DFT results

Crystal, Symmetry, Functional, Result
Y3Ni2Ge4 (yttrium nickel germanide), C2/m, r²SCAN, conventional cell volume (Z = 2) 348.7 Å³
Sc4ZrO (scandium zirconium oxide), C2/c, GGA-PBEsol, unit cell volume (24 atoms) 458.9 Å³